Calculated properties

BiSb$_{3}$Te$_{6}$ [Cm, #8] by r²SCAN+rVV10 and r²SCAN (remark: signs depend on the cell's orientation) → piezoelectric coefficient d$_{11}$ -2.6 pC/N, piezoelectric coefficient d$_{12}$ 0.8 pC/N, piezoelectric coefficient d$_{13}$ -0.2 pC/N, piezoelectric coefficient d$_{15}$ 0.2 pC/N, piezoelectric coefficient d$_{24}$ -7.3 pC/N, piezoelectric coefficient d$_{26}$ -5.4 pC/N
MgGaAlO$_{4}$ [P4$_{1}$22, #91] by r2SCAN meta-GGA (remark: signs depend on the cell's orientation) → piezoelectric coefficient d$_{14}$ -0.1 pC/N
ordered Mg$_{0.25}$Zn$_{0.75}$Te [I-42m, #121] by r²SCAN+rVV10 and r²SCAN (remark: signs depend on the cell's orientation) → piezoelectric coefficient d$_{14}$ -0.2 pC/N, piezoelectric coefficient d$_{36}$ 0.1 pC/N
GaSiPS [P3m1, #156] by r²SCAN+rVV10 and r²SCAN (remark: signs depend on the cell's orientation) → piezoelectric coefficient d$_{15}$ 4.7 pC/N, piezoelectric coefficient d$_{22}$ -0.3 pC/N, piezoelectric coefficient d$_{31}$ 0.1 pC/N, piezoelectric coefficient d$_{33}$ 0.2 pC/N